First-principles data

Crystal; Space group; Method; Lattice thermal conductivity at 300 K from the Slack model [W m-1 K-1]; observed
beta-Al2TiO5; Cmcm; Slack's formula on r2SCAN's elastic constants; 15.8; thermal conductivity 2 W/(m K) (orthorhombic, ceramic, 293 K)
BiInO3; Pna21; Slack's formula on r2SCAN's elastic constants; 2.64; -